First-principles data

Crystal & Symmetry & Method & Result \\
\hline
Mg3Y2O6 & R3m & PBEsol & unit cell volume (hexagonal axes, Z = 3) 447.4 Å³ \\
ordered In0.6Al0.4P & I-4m2 & PBEsol & volume of the unit cell 465.7 Å³; number of atoms in the cell 20 \\
CoAg & P-3m1 & PBEsol & conventional cell volume (Z = 2) 54.83 Å³; volume per atom 13.71 Å³ \\
LaYO2Te & I4mm & MACE-MPA-0 (machine-learned potential) & unit cell volume 207.5 Å³; number of formula units Z 2 \\